First-principles data

amorphous FeTaB (atomic ratio Fe:Ta:B = 72:8:20); DFT-r2SCAN (remark: a learned potential made the glass); phonon entropy at room temperature 3.09 k_B per atom; zero-point vibrational energy 47.9 meV atom⁻¹
amorphous Zn$_{35.7}$Ge$_{9.5}$O$_{54.8}$; r2SCAN+rVV10 (remark: a learned potential made the glass); phonon entropy at room temperature 2.69 k_B per atom; zero-point vibrational energy 63.3 meV atom⁻¹
amorphous C:H (95 at.% C and 5 at.% H, density 3.457 g/cm³); r2SCAN+rVV10 (remark: a learned potential made the glass; the glass is under strong stress); phonon entropy at room temperature 0.326 k_B per atom; zero-point vibrational energy 191 meV atom⁻¹
amorphous Al$_2$TiO$_5$; r2SCAN+rVV10 (remark: a learned potential made the glass); phonon entropy at room temperature 1.72 k_B per atom; zero-point vibrational energy 85.5 meV atom⁻¹
amorphous GaGeTeSe (atomic ratio Ga:Ge:Te:Se = 17:45:12:26); r2SCAN+rVV10 (remark: a learned potential made the glass); phonon entropy at room temperature 4.65 k_B per atom; zero-point vibrational energy 27.5 meV atom⁻¹
amorphous Hf$_{24.1}$Nb$_{5.6}$La$_{3.3}$O$_{67.1}$; r2SCAN+rVV10 (remark: a learned potential made the glass); phonon entropy at room temperature 2.49 k_B per atom; zero-point vibrational energy 66.9 meV atom⁻¹
amorphous Sn$_{17.5}$In$_{10.9}$Ga$_8$O$_{63.5}$; r2SCAN+rVV10 (remark: a learned potential made the glass); phonon entropy at room temperature 2.47 k_B per atom; zero-point vibrational energy 66.8 meV atom⁻¹
amorphous As10Se90; r2SCAN+rVV10 (remark: a learned potential made the glass); phonon entropy at room temperature 5.35 k_B per atom; zero-point vibrational energy 24.4 meV atom⁻¹
amorphous Si–B–O–N (30.5 at.% Si, 8.6 at.% B, 34.7 at.% O and 26.2 at.% N); r2SCAN+rVV10 (remark: a learned potential made the glass); phonon entropy at room temperature 1.36 k_B per atom; zero-point vibrational energy 114 meV atom⁻¹
amorphous Si–Al–O–N (22.1 at.% Si, 18.1 at.% Al, 37.1 at.% O and 22.7 at.% N); r2SCAN+rVV10 (remark: a learned potential made the glass); phonon entropy at room temperature 1.47 k_B per atom; zero-point vibrational energy 101 meV atom⁻¹
amorphous In91Hf9 oxide; r2SCAN+rVV10 (remark: a learned potential made the glass); phonon entropy at room temperature 2.71 k_B per atom; zero-point vibrational energy 60.0 meV atom⁻¹
amorphous Sb60As8S32; r2SCAN+rVV10 (remark: a learned potential made the glass); phonon entropy at room temperature 5.03 k_B per atom; zero-point vibrational energy 25.8 meV atom⁻¹
amorphous GaGeSe (atomic ratio Ga:Ge:Se = 11:31:58); r2SCAN+rVV10 (remark: a learned potential made the glass); phonon entropy at room temperature 4.74 k_B per atom; zero-point vibrational energy 27.3 meV atom⁻¹
amorphous Ta$_{18.7}$Pb$_{9.7}$Ti$_{2.7}$Ge$_{2.3}$O$_{66.6}$; r2SCAN+rVV10 (remark: a learned potential made the glass); phonon entropy at room temperature 2.81 k_B per atom; zero-point vibrational energy 65.7 meV atom⁻¹
amorphous InSe (atomic ratio In:Se = 5:95); r2SCAN+rVV10 (remark: a learned potential made the glass); phonon entropy at room temperature 5.40 k_B per atom; zero-point vibrational energy 23.7 meV atom⁻¹
amorphous As5Te58Se37; r2SCAN+rVV10 (remark: a learned potential made the glass); phonon entropy at room temperature 5.88 k_B per atom; zero-point vibrational energy 19.1 meV atom⁻¹
amorphous Si$_{17.5}$Al$_{10.2}$Zr$_{7.4}$O$_{65}$; r2SCAN+rVV10 (remark: a learned potential made the glass); phonon entropy at room temperature 1.82 k_B per atom; zero-point vibrational energy 93.1 meV atom⁻¹
amorphous WN (atomic ratio W:N = 67:33); DFT-r2SCAN (remark: a learned potential made the glass); phonon entropy at room temperature 3.33 k_B per atom; zero-point vibrational energy 51.1 meV atom⁻¹
amorphous Si–B–O–N (27.4 at.% Si, 14.1 at.% B, 24 at.% O and 34.6 at.% N); r2SCAN+rVV10 (remark: a learned potential made the glass); phonon entropy at room temperature 1.26 k_B per atom; zero-point vibrational energy 118 meV atom⁻¹
amorphous La$_{26}$Zr$_{11.7}$O$_{62.3}$; r2SCAN+rVV10 (remark: a learned potential made the glass); phonon entropy at room temperature 2.93 k_B per atom; zero-point vibrational energy 54.1 meV atom⁻¹
amorphous Ta2O5-doped ZrO2 (12.4 mol% Ta2O5); r2SCAN+rVV10 (remark: a learned potential made the glass); phonon entropy at room temperature 2.31 k_B per atom; zero-point vibrational energy 69.0 meV atom⁻¹
amorphous Zr$_{16.7}$Zn$_{10.9}$Hf$_{5.1}$Ta$_{3.6}$O$_{63.6}$; r2SCAN+rVV10 (remark: a learned potential made the glass); phonon entropy at room temperature 2.47 k_B per atom; zero-point vibrational energy 65.7 meV atom⁻¹
amorphous Fe56Co20B16P8; DFT-r2SCAN (remark: a learned potential made the glass); phonon entropy at room temperature 3.07 k_B per atom; zero-point vibrational energy 47.7 meV atom⁻¹
amorphous Zr$_{20}$Ti$_{13.3}$O$_{66.7}$; r2SCAN+rVV10 (remark: a learned potential made the glass); phonon entropy at room temperature 2.15 k_B per atom; zero-point vibrational energy 71.3 meV atom⁻¹
amorphous Sn$_{17.6}$In$_{6.3}$Si$_{6.3}$Ga$_{4.9}$O$_{64.8}$; r2SCAN+rVV10 (remark: a learned potential made the glass); phonon entropy at room temperature 2.25 k_B per atom; zero-point vibrational energy 74.6 meV atom⁻¹
amorphous Hf$_{15.2}$La$_{13.7}$Sc$_{8.1}$O$_{63}$; r2SCAN+rVV10 (remark: a learned potential made the glass); phonon entropy at room temperature 2.67 k_B per atom; zero-point vibrational energy 60.7 meV atom⁻¹
amorphous Ge42Sb27Te31; r2SCAN+rVV10 (remark: a learned potential made the glass); phonon entropy at room temperature 5.32 k_B per atom; zero-point vibrational energy 22.4 meV atom⁻¹
amorphous Sn$_{18.7}$Zn$_{9.9}$Al$_{6.9}$In$_{2.7}$O$_{61.8}$; r2SCAN+rVV10 (remark: a learned potential made the glass); phonon entropy at room temperature 2.33 k_B per atom; zero-point vibrational energy 69.8 meV atom⁻¹
amorphous Ga37Mg29In28Sn6 oxide; r2SCAN+rVV10 (remark: a learned potential made the glass); phonon entropy at room temperature 2.35 k_B per atom; zero-point vibrational energy 67.7 meV atom⁻¹
amorphous Fe56Co20Zr13B11 alloy; DFT-r2SCAN (remark: a learned potential made the glass); phonon entropy at room temperature 3.40 k_B per atom; zero-point vibrational energy 41.2 meV atom⁻¹
amorphous Ge31Te50Se19; r2SCAN+rVV10 (remark: a learned potential made the glass); phonon entropy at room temperature 5.45 k_B per atom; zero-point vibrational energy 22.4 meV atom⁻¹
amorphous AsSbTe (atomic ratio As:Sb:Te = 22:38:40); r2SCAN+rVV10 (remark: a learned potential made the glass); phonon entropy at room temperature 5.74 k_B per atom; zero-point vibrational energy 19.3 meV atom⁻¹